First-principles data

Compound & Symmetry & System & Method & Remark & Result \\
\hline
Cs2LiMnO4 & Cmc2_1, orthorhombic & - & HSE & - & magnitude of the largest Mn magnetic moment within atomic spheres 1.56 μB \\
ordered Ga0.75Al0.25N & Pm, monoclinic & Mg(Al) center & DD-RSH-CAM & further charges may be stable & ε(0/1-) − E_v 0.75 eV; E_c − ε(0/1-) 3.50 eV \\
La2VTe5 & P2_1/m, monoclinic & - & r2SCAN+rVV10 & - & computed minimum direct band gap 0.25 eV \\
C8H10Cl6Mo2O5S & P-1, triclinic & - & r2SCAN+rVV10 & - & electron occupation of the 2p subshell per oxygen atom 4.5; VBM-referenced center of mass of the occupied O 2p partial DOS -4.50 eV; electron occupation of the 3p subshell per sulfur atom 1.3; VBM-referenced center of mass of the occupied S 3p partial DOS -7.72 eV; electron occupation of the 3p subshell per chlorine atom 5.3; VBM-referenced center of mass of the occupied Cl 3p partial DOS -2.51 eV \\
MnFeAl & P4/nmm, tetragonal & - & r²SCAN & metallic, and in good metals electrons carry most of the heat & bulk modulus divided by modulus of rigidity 1.90; longitudinal sound velocity 5.67 km/s; shear sound velocity 3.15 km/s; v_m 3.51 km/s; Debye temp. 440 K; minimum lattice contribution to the thermal conductivity 1.2 W m-1 K-1 \\
CuGa2AsSe2 & Cmc2_1, orthorhombic & - & r2SCAN+SOC & - & valence-band spin splitting 16 meV; spin splitting Δ_CB 4 meV; conduction-band spin-splitting coefficient α 0.46 eV Å \\
C7H5O2Cl & P-1 & - & r2SCAN+rVV10 & - & bulk elastic modulus 14 GPa \\
GaAl2BN4 & I-42m, tetragonal & -3% (001) biaxial strain, out-of-plane dimension fixed & HSE & - & computed minimum direct energy gap 4.516 eV \\
BiB3O6 & Pca21 & Be on B's site, site 4a at 0.0 0.82 0.08, in the growth that favours it most & r2SCAN with HSE06 band edges & further charges may be stable & midgap formation energy -0.32 eV \\
Al8SiO14 & Pmc2_1, orthorhombic & neutral v(Al) center, 2a site (0, 0.06, 0.13), Al-rich conditions & r²SCAN & - & formation energy before geometry optimization 12.75 eV; change in total magnetic moment 1 μB \\
Cu2BeGeTe4 & I-4, tetragonal & valence-band holes & HSE06+SOC & - & (S²σ/τ)_max at room temperature subject to abs(S) ≥ 100 μV/K 4.7 ×10¹⁰ W/(m K² s); (S²σ/τ)_max at T = 600 K subject to abs(S) ≥ 100 μV/K 16 ×10¹⁰ W/(m K² s); (S²σ/τ)_max at T = 900 K subject to abs(S) ≥ 100 μV/K 33 ×10¹⁰ W/(m K² s) \\
Na3LaBi2S6 & C2/m, monoclinic & - & r²SCAN & - & bulk elastic modulus 43 GPa \\
Y3Zn & P4/mmm, tetragonal & - & r²SCAN & - & a 3.578 Å; lattice parameter c 8.827 Å; crystal density 4.879 g cm⁻³; ⟨d_NN⟩ 3.202 Å \\
C14H9IN2 & P-1 & - & r2SCAN+SOC & - & r2SCAN-calculated gap including spin-orbit effects 2.15 eV \\
K2Sb(SO4)F3 & P2_12_12_1, orthorhombic & - & HSE & - & computed minimum direct band gap 6.28 eV; computed SOC-corrected band gap 6.19 eV; computed direct band gap with SOC 6.22 eV \\
film of cubic Xe (110) on orthorhombic Ca2Ge (011) & - & - & r2SCAN+rVV10 with HSE06 band edges & - & valence-band edge of Xe above that of Ca2Ge -6.00 eV; conduction-band edge of Xe above that of Ca2Ge 0.275 eV \\